{"compound": "CaLaCuGe", "space_group": "#216", "method": "r2SCAN", "unscreened plasma energy of free electrons [eV]": 2.72, "lowest plasmon [eV]": 8.95, "sunlight absorbed by an opaque piece [%]": 46, "daylight through a 10 nm film [%]": 22, "mean interband ε2 from 800 to 2500 nm": 22}
{"compound": "V3S4", "space_group": "#12", "method": "r2SCAN", "sunlight absorbed by an opaque piece [%]": 64, "daylight through a 10 nm film [%]": 46, "width of hyperbolic range [eV]": 0.00, "mean interband ε2 from 800 to 2500 nm": 8.5}
{"compound": "InAl6P7", "space_group": "#160", "system": "-1% uniaxial strain along [11-20]", "method": "r²SCAN+D3(BJ)", "calculated band gap [eV]": 1.23}
{"compound": "Ba3(PSe4)(PO4)", "space_group": "#2", "system": "free holes", "method": "r²SCAN + SOC", "Seebeck coefficient at 300 K (doping 1e+18 per cm³) [μV/K]": 517, "Seebeck coefficient at 300 K (doping 1e+19 per cm³) [μV/K]": 319, "Seebeck coefficient at 300 K (doping 1e+20 per cm³) [μV/K]": 125, "Seebeck coefficient at 300 K (doping 1e+21 per cm³) [μV/K]": 27}
{"compound": "Sr2CaSbO6", "space_group": "#14", "method": "r2SCAN", "energy of formation [eV per atom]": -2.53}
{"compound": "Ca6Pd3Au", "space_group": "#11", "method": "r2SCAN", "calculated band gap with spin-orbit coupling [eV]": 0.00}
{"compound": "BaHf2O5", "space_group": "C2/m", "system": "Hf on Ba's site, site 4i at 0.15 0 0.5, in the growth that favours it most", "method": "r²SCAN with HSE06 band edges", "remark": "further charges may be stable", "formation energy with Fermi level at valence band top (charge +2) [eV]": -7.15, "formation energy with Fermi level at valence band top (charge +1) [eV]": -2.89}
{"compound": "RbAlSi7P2", "space_group": "#11", "method": "HSE06", "calculated band gap [eV]": 0.98}